Computed values

Q: What does r2SCAN with the gap of HSE06, with independent particles give for ordered Bi2Te1.5S1.5 (#160)?
A: The optical constant k of the film at 193 nm is 1.54 and the thin-film refractive index (n) at λ = 193 nm is 0.82.

Task: estimate the DFT (PBEsol) result for TiRu2Si (titanium ruthenium silicide) (#225).
Answer: DOS within ~0.4 eV of EF 0.061 states/eV per atom

Q: What does r2SCAN+rVV10 give for C14H9Cu2N5S2 (#4)?
A: The elastic constant C46 is 1.7 GPa.

Q: What does BLYP give for BaMo2O4 (barium molybdenum oxide) (#141)?
A: The total magnetic moment per atom is 0.00 μ_B/atom.

Q: What does r2SCAN meta-GGA give for ordered AgGa0.5Al0.5O2 (#82) (remark: signs depend on the cell's orientation)?
A: The piezoelectric coefficient d14 is 25.0 pC/N, the piezoelectric coefficient d15 is 0.5 pC/N, the piezoelectric coefficient d31 is -5.0 pC/N and the piezoelectric coefficient d36 is 3.5 pC/N.

Q: What does r2SCAN+rVV10 give for C9H8MnO6 (#4)?
A: The pressure derivative of the band gap is -125 meV/GPa, the calculated dE_g/d ln V is 2.33 eV, the calculated derivative of the smallest direct gap with respect to ln V is 2.37 eV, the relative change in magnetic moment per unit volumetric strain, (dM/M)/(dV/V) is 0.00 and the hydrostatic bulk modulus is 18.6 GPa.

Q: What does a learned potential, on a structure that the potential relaxed and DFT didn't give for Sr2Ni2O5 (strontium nickel oxide) (#55)?
A: The V_MLIP (MLIP-relaxed geometry, not DFT-relaxed) is 12.01 Å³/atom, the energy of formation ΔEf from a machine-learned interatomic potential at the geometry optimized with that potential rather than DFT is -1.966 eV per atom and the MLIP energy above competing phases (MLIP-relaxed structure, no DFT relaxation) is 98 meV per atom.

Task: estimate the r2SCAN meta-GGA result for the Y-Zn-In compound Y3Zn2In3 (#63).
Answer: mean Bader effective charge QB of Y 1.55 e, mean Bader effective charge QB of Zn -0.73 e and mean Bader effective charge QB of In -1.06 e